According to r2SCAN with HSE06 band edges, the hydrogen interstitial in Co3InSnS2 [No. 166] (growth conditions giving the lowest defect formation energy) has an E_f(q = +1, EF = E_VBM) of 0.70 eV, an E_f(q = 0, EF = E_VBM) of 1.11 eV and an E_f(q = -1, EF = E_VBM) of 2.23 eV.
According to r2SCAN with HSE06 band edges, a substitutional molybdenum impurity at the tantalum site in CsTa3O6(SeO3)2 [No. 164] (2d (1/3, 2/3, z) with z = 0.3, growth limit where the defect's ΔHf is lowest) (remark: further charges may be stable) has an E_f(q = +1, EF = E_VBM) of -2.63 eV, an E_f(q = -1, EF = E_VBM) of 3.68 eV and an E_f(q = -2, EF = E_VBM) of 6.70 eV.
At the r2SCAN+rVV10 with HSE06 band edges level, a substitutional fluorine impurity at the oxygen site in C5H5AgClN3O3 [No. 18] (Wyckoff 4c, x = 0.13, y = 0.4, z = 0.53, at equilibrium with the competing phases the host would decompose into) shows an E_f(q = +1, EF = E_VBM) of 0.52 eV, an E_f(q = 0, EF = E_VBM) of 0.76 eV and an E_f(q = -1, EF = E_VBM) of 1.99 eV.
According to r2SCAN with HSE06 band edges, the hydrogen interstitial in layered hexagonal MgMoN2 (growth conditions giving the lowest defect formation energy) (remark: further charges may be stable) has an E_f(q = +1, EF = E_VBM) of 2.64 eV and an E_f(q = -1, EF = E_VBM) of 5.17 eV.
At the r2SCAN with HSE06 band edges level, Mg on Dy's site in Dy3AgGeS7 [P63] (in the growth that favours it most) (remark: further charges may be stable) shows an E_f(q = +1, EF = E_VBM) of 1.91 eV, an E_f(q = 0, EF = E_VBM) of 1.68 eV and an E_f(q = -1, EF = E_VBM) of 2.18 eV.
At the r2SCAN with HSE06 band edges level, a substitutional lithium impurity at the zinc site in wurtz-stannite Cu2ZnSiS4 (growth conditions giving the lowest defect formation energy) shows an E_f(q = 0, EF = E_VBM) of 0.73 eV and an E_f(q = -1, EF = E_VBM) of 0.90 eV.
According to r2SCAN+rVV10 with HSE06 band edges, a sulfur monovacancy in Nb2PS10 [No. 18] (Wyckoff position 4c at (0.17, 0.11, 0.6), growth conditions giving the defect its lowest formation energy) (remark: From another starting structure this defect rearranged the whole cell, so a lower form exists, its energies are upper limits, and its levels may be wrong) has an E_f(q = 0, EF = E_VBM) of 0.81 eV, an E_f(q = -1, EF = E_VBM) of 2.95 eV and an E_f(q = -2, EF = E_VBM) of 5.33 eV.
At the r2SCAN with HSE06 band edges level, a substitutional silicon impurity at the antimony site in BaSb2O6 [No. 162] (growth conditions giving the lowest defect formation energy) (remark: further charges may be stable) shows an E_f(q = 0, EF = E_VBM) of 2.45 eV and an E_f(q = -1, EF = E_VBM) of 4.72 eV.
According to r2SCAN+rVV10 with HSE06 band edges, Fe on Mg's site in MgZnSe2 [R3m] (in the growth that favours it most) has an E_f(q = +1, EF = E_VBM) of -0.80 eV, an E_f(q = 0, EF = E_VBM) of 0.33 eV and an E_f(q = -1, EF = E_VBM) of 3.20 eV.
According to r2SCAN with HSE06 band edges, a substitutional iron impurity at the magnesium site in MgZn2Se3 [No. 9] (growth conditions giving the lowest defect formation energy) has an E_f(q = +1, EF = E_VBM) of -0.63 eV, an E_f(q = 0, EF = E_VBM) of 0.33 eV and an E_f(q = -1, EF = E_VBM) of 3.00 eV.
At the r2SCAN+rVV10 with HSE06 band edges level, a cadmium interstitial in HgCd2Te3 [No. 36] (growth conditions giving the lowest defect formation energy) (remark: further charges may be stable) shows an E_f(q = +1, EF = E_VBM) of 0.79 eV.
At the r2SCAN with HSE06 band edges level, a beryllium monovacancy in chalcopyrite-type BeSiP2 (growth conditions giving the lowest defect formation energy) (remark: further charges may be stable) shows an E_f(q = +2, EF = E_VBM) of 1.90 eV, an E_f(q = +1, EF = E_VBM) of 2.64 eV and an E_f(q = -2, EF = E_VBM) of 4.28 eV.